Calculated properties

With r2SCAN+rVV10, we obtain for Ho3 Pr1 Rb4 Se8 (R$\bar{3}$m) an E above hull of 6 meV atom⁻¹ and a crystal density of 5.48 g/cm^3.

Calculations on S8 Sn2 Ti1 V1 (P2/m) with BEEF-vdW (remark: doubtful: it includes the strain energy of another functional's geometry) yield an E$_f$ of -0.68 eV per atom.

Calculations on the point defect $\mathrm{Sb_{Ge}}$ (site 1 of 4) in C3 Ge4 Si5 (P3m1) (1 of 12 replaced) with HSE yield a substitutional energy of 0.84 eV.

Calculations on Cu2 Ga1 In1 Se4 (I$\bar{4}$) (+2% strain along [110], no Poisson relaxation) with SevenNet-0 (machine-learned potential) (remark: without LO-TO splitting) yield a maximum zone-center phonon frequency (no LO-TO splitting) of 202 cm-1.